DFT results

Formula & Space group & Case & Functional & Remark & Formation enthalpy [eV] \\
\hline
La3YO6 & P-6m2 & neutral Y_La center (site 2 of 3), 30-atom simulation cell, with respect to the elemental phases & optB88-vdW & doubtful: it includes the strain energy of another functional's geometry & -0.32 \\
RuPt4NiGe4 & Amm2 & neutral V_Ge center (next to 6 Pt and 1 Ru), 30-atom simulation cell, with respect to the elemental phases & DFT-PBEsol & - & 2.67 \\
KLaGeSe4 & P2_1 & neutral K_i center, 28-atom simulation cell, with respect to the elemental phases & AM05 & doubtful: it includes the strain energy of another functional's geometry & -0.30 \\
Cs4Cl3Br & Pm-3m & neutral Cl vacancy, 32-atom cell, from the pure elements & DFT-HSE06 & doubtful: it includes the strain energy of another functional's geometry & 4.48 \\
Ge5Si2C & Cmm2 & neutral Si vacancy, 32-atom cell, from the pure elements & DFT (LDA) & doubtful: it includes the strain energy of another functional's geometry & 1.72 \\
SnVO2 & C2/m & neutral Vac_O center, O-rich & r²SCAN+U & - & 4.48 \\
YNi3 & P3m1 & neutral Ni vacancy, Ni-rich & DFT-r2SCAN & - & 0.34 \\
Y3Fe2B2N3 & I4/mmm & neutral B vacancy, 50-atom cell, from the pure elements & DFT-HSE06 & doubtful: it includes the strain energy of another functional's geometry & 2.17 \\
La3Mn2Sb3O14 & R-3m & neutral V_Sb center, Sb-rich & r²SCAN+U & - & 6.92 \\
InAl2NP2 & I-4m2 & neutral Al_P center, 30-atom simulation cell, with respect to the elemental phases & MACE-MPA-0 (machine-learned potential) & - & 2.57 \\
PdTa2Te6 & C2/m & neutral Pd-on-Te antisite (site 3 of 3), 27-atom cell, from the pure elements & DFT-HSE06 & doubtful: it includes the strain energy of another functional's geometry & 0.94 \\
Na2CdSnO4 & P2/m & neutral Sn_Cd center, 32-atom simulation cell, with respect to the elemental phases & SevenNet-l3i5 (machine-learned potential) & - & 0.62 \\
ScPdZn & Cmcm & neutral V_Zn center, Zn-rich & DFT-r2SCAN & - & 1.55 \\
BaIr4Ge6 & I-42m & neutral V_Ir center, 33-atom simulation cell, with respect to the elemental phases & SevenNet-0 (machine-learned potential) & - & 1.34 \\
AgGaSe2 & P-4m2 & neutral Ar_i center, 32-atom simulation cell, with respect to the elemental phases & DFT-HSE06 & doubtful: it includes the strain energy of another functional's geometry & 2.84 \\
MgTiGe3O9 & R-3 & neutral O vacancy, O-rich & DFT-r2SCAN & - & 4.66 \\
NbMoS2Se2 & Pm & neutral V_S center (site 1 of 4), 24-atom simulation cell, with respect to the elemental phases & DFT (LDA) & doubtful: it includes the strain energy of another functional's geometry & 4.25 \\
Cu4TlS3 & P4/mmm & neutral S-on-Tl antisite, 32-atom cell, from the pure elements & DFT-HSE06 & doubtful: it includes the strain energy of another functional's geometry & 2.34 \\
TbPd2Ge2 & I4/mmm & neutral Pd vacancy, Pd-rich & DFT-r2SCAN & - & 1.27 \\
Ti5Te8 & C2/m & neutral V_Ti center (8-fold site), 26-atom simulation cell, Te-rich chemical potentials & DFT-PBEsol & - & -0.65 \\
InAlPSb & R3m & neutral P vacancy (next to 4 Al), 32-atom cell, from the pure elements & MACE-MPA-0 (machine-learned potential) & - & 2.97 \\
RhAgP2O8 & C2/m & neutral V_O center (site 2 of 3), 36-atom simulation cell, with respect to the elemental phases & DFT-PBEsol & - & 2.79 \\
ScBiSb2Te6 & Cm & neutral V_Sb center (site 1 of 2), 30-atom simulation cell, with respect to the elemental phases & DFT (LDA) & - & 1.93 \\
Ni21Ge2B6 & Fm-3m & neutral V_B center, B-rich & DFT-r2SCAN & - & 1.85 \\
Hf2PtSi2 & P4/mbm & neutral Pt_Hf center, 40-atom simulation cell, with respect to the elemental phases & DFT-r2SCAN & - & 1.78 \\
Cs2ReFBr5 & I4mm & neutral V_Cs center, 36-atom simulation cell, with respect to the elemental phases & mBEEF & not the ground state; doubtful: it includes the strain energy of another functional's geometry & 4.60 \\
CuVO4 & Imma & neutral Vac_V center, V-rich & r²SCAN+rVV10 & - & 11.22 \\
Sr2Ag4SnGe3 & P-4m2 & neutral Ge_Ag center (site 3 of 3), 30-atom simulation cell, with respect to the elemental phases & rev-vdW-DF2 & doubtful: it includes the strain energy of another functional's geometry & 0.10 \\
Pt9AuCu2 & P4/mmm & neutral Au vacancy, 48-atom cell, from the pure elements & DFT-HSE06 & doubtful: it includes the strain energy of another functional's geometry & 0.87 \\
Cs3RbCd2Pb2 & Pm & neutral V_Cs center (site 3 of 3), 32-atom simulation cell, with respect to the elemental phases & PET-OMat-S+D3(BJ) (machine-learned potential) & - & 0.86 \\
Pd13Ga5 & C2/m & neutral V_Pd center, Pd-rich & DFT-r2SCAN & - & 1.03 \\
BaMg2Pt & Cmcm & neutral V_Pt center, Pt-rich & DFT-r2SCAN & - & 2.70 \\